Computed values

Sc₅Se₅Si(001) slab (C2/m), half a layer of Se termination above ScSe
functional: r2SCAN
outward displacement of the outermost Se atoms relative to the slab centre: 0.02 Å

BiO₆ScW(0001) slab (P3̄1c), half a layer of Bi termination above 3 O
functional: r2SCAN
outward displacement of the outermost Bi atoms relative to the slab centre: -0.36 Å

C₃Ta₂Ti(001) slab (Immm), half a layer of TiC termination above TaC
functional: r2SCAN
outward displacement of the outermost Ti atoms relative to the slab centre: -0.25 Å
outward displacement of the outermost C atoms relative to the slab centre: -0.12 Å

Al₂O₁₂Se₃(0001) slab (R3̄), Al termination above 3 O and 3 O
functional: r2SCAN
outward displacement of the outermost Al atoms relative to the slab centre: -1.76 Å

D019 Mg₃Sn(101̄0) slab, MgSn termination above 2 Mg
functional: r2SCAN
outward displacement of the outermost Mg atoms relative to the slab centre: 0.02 Å
outward displacement of the outermost Sn atoms relative to the slab centre: -0.07 Å

C₄N₄PtZn(102) slab (P4₂/mcm), N (out of CN) termination above C (out of CN) and CN
functional: r2SCAN
outward displacement of the outermost N atoms relative to the slab centre: -1.86 Å

Pd₂Si₂Tb(103) slab (I4/mmm), Pd termination above Si
functional: r2SCAN
outward displacement of the outermost Pd atoms relative to the slab centre: -0.27 Å

Ba₂Cr₂CsF₁₁(101) slab (I4/mmm), half a layer of Cs termination above 2 F
functional: r²SCAN+U
outward displacement of the outermost Cs atoms relative to the slab centre: -0.47 Å